Calculated properties

Be2GaPN4 (space group I-42m)
functional: r²SCAN, harmonic, at constant volume
lattice specific heat at 298 K in the harmonic approximation (r2SCAN): 107.2 J/(mol K)